HSE06 predicts that BiYSe (P4/nmm) has a calculated band gap of 0.00 eV. r²SCAN+rVV10 predicts that a-ZTO (Zn:Sn = 54:46) (remark: a learned potential made the glass) has an average Z*(O) of -2.07 e, an average Z*(Sn) of 4.01 e and an average Z*(Zn) of 2.20 e. r²SCAN+rVV10 gives BaCuCmTe3 (Cmcm) an ε_5f − E_VBM (Cm, occupied states) of -3.51 eV, a number of electrons in occupied 5s states per Te atom of 1.7, a barycentre of the filled part of the Te 5s band referenced to the valence band edge Ev of -10.86 eV, a number of electrons in occupied 5p states per Te atom of 4.8 and a barycentre of the filled part of the Te 5p band referenced to the valence band edge Ev of -2.49 eV. r2SCAN predicts that In2Cu2Se3S (C2) has a B/G ratio of 2.63, a compressional wave velocity of 4.20 km/s, a transverse wave speed cT of 2.11 km/s, an average sound velocity of 2.37 km/s, a Debye temp. of 245 K and a minimum phonon thermal conductivity of 0.57 W/m·K.